r2SCAN+rVV10 run on trigonal InGeSe3 (space group P-31m), neutral Ge vacancy (V_Ge), at the Ge-rich extreme finished: change in net magnetic moment = 0.0 μB
r2SCAN+U run on Ba8V7O22 (space group C2/m), neutral V vacancy, site 4i at 0.05 0 0.13, V-rich finished: change in net magnetic moment = -5 μB
r2SCAN meta-GGA run on BaBiNbO6 (space group P-31c), neutral O vacancy, O-rich finished: change in net magnetic moment = 0.0 μB
r2SCAN+U run on triclinic V4O7 (space group P-1), neutral vanadium vacancy (Vac_V), Wyckoff position 2i (0.19, 0.1, 0.26), V-rich limit finished: change in net magnetic moment = -5 μB
r2SCAN meta-GGA run on tetragonal TiSrO3 (space group I4/mcm), neutral Ti vacancy (V_Ti), at the Ti-rich extreme finished: change in net magnetic moment = 0.0 μB
r2SCAN+U run on double perovskite CrSr2SbO6 (space group C2/m), neutral Sr vacancy (V_Sr), at the Sr-rich extreme finished: change in net magnetic moment = 0.0 μB
r2SCAN meta-GGA run on triclinic La2Si2O7 (space group P1), neutral Si vacancy (V_Si), lattice site 1a (0.46 0.87 0.05), μ_Si at the Si-rich limit finished: change in net magnetic moment = 0.0 μB
r2SCAN meta-GGA run on tetragonal ZnCdHg2S4 (space group I-42m), neutral Zn vacancy (V_Zn), at the Zn-rich extreme finished: change in net magnetic moment = 0.0 μB
r2SCAN+U+rVV10 run on orthorhombic MnCl2·H2O (space group Pnma), neutral O vacancy (V_O), at the O-rich extreme finished: change in net magnetic moment = 0.0 μB
r2SCAN+U run on orthorhombic MoInO4 (space group Cmmm), neutral In vacancy (V_In), at the In-rich extreme finished: change in net magnetic moment = -3 μB
r2SCAN+U run on rhombohedral Sr6YCrB6O18 (space group R-3), neutral B vacancy (V_B), at the B-rich extreme finished: change in net magnetic moment = -1 μB
r2SCAN+U run on monoclinic MoVO5 (space group Cm), neutral O vacancy (Vac_O), lattice site 2a (0.92 0 0.62), μ_O at the O-rich limit finished: change in net magnetic moment = 2 μB